DFT results

Formula & Space group & Method & Remark & Result \\
\hline
MnFeGa & Pnma & r²SCAN & - & total spin moment 5.75 μB per formula unit \\
Co$_{3}$As$_{2}$O$_{6}$ & Pbam & r2SCAN+U & - & total magnetic moment per formula unit 0.00 μB \\
delafossite CuTaN$_{2}$ & R-3m & r2SCAN+rVV10 & - & net magnetic moment 0.00 μB/formula unit \\
FeNiB$_{2}$ & I-4m2 & GGA-PBE & another spin order may be lower & magnetic moment per formula unit 1.09 μB \\
RbPrS2 & R-3m & DFT-LDA & other calculations of this phase find no net moment & net magnetic moment 2.0 μB per formula unit \\
CaMn$_{2}$Co$_{5}$ & R-3m & r²SCAN & - & magnetic moment 0.00 μB per formula unit \\
Lu$_{2}$Ag$_{2}$In & P4/mbm & r²SCAN & - & total magnetic moment per formula unit 0.00 μ_B \\
ThMn12-type LaFe$_{12}$ & - & HSE & - & magnetic moment per formula unit 32.58 μB \\
KNa$_{2}$Bi & Fm-3m & r2SCAN+rVV10 & - & net magnetic moment 0.00 μB/formula unit \\
Ba$_{2}$AgSb & Fm-3m & r2SCAN+rVV10 & - & total spin moment 0.00 μB per formula unit \\
CsKS$_{3}$ & Cmc2$_{1}$ & r2SCAN+rVV10 & - & total spin moment 0.00 μB per formula unit \\
Hf$_{2}$MnPt$_{9}$ & P4/mmm & HISS & other calculations of this phase find no net moment & magnetic moment 6.14 μB/formula unit \\
Cs$_{2}$MoBr$_{6}$ & I4/mmm & r2SCAN+rVV10 & - & net moment 0.00 μB/formula unit \\
BaCa$_{2}$UN$_{4}$ & Fmm2 & r²SCAN & - & total magnetic moment per formula unit 0.00 μ_B \\
Sr$_{2}$RhTaO$_{6}$ & C2/m & r²SCAN & - & magnetic moment per formula unit 0.00 μB \\
TaZrCrRu & P4mm & LAK & another spin order may be lower & magnetic moment per formula unit 0.89 μB \\